{"formula": "PrInO3", "sg": "Pnma", "case": "interstitial In", "xc": "DD-RSH-CAM", "remark": "4f levels left out", "(3+/+) CTL above the VBM [eV]": 3.50, "(3+/+) CTL below the CBM [eV]": 1.75}
{"formula": "SbP₅O₁₄", "sg": "Pnma, no. 62", "case": "F_O, crystallographic site 4c, frac. coords. [0.47, 0.25, 0.17]", "xc": "r²SCAN with HSE06 band edges", "remark": "further charges may be stable", "(+/-) CTL above the VBM [eV]": 3.79, "(+/-) CTL below the CBM [eV]": 2.54}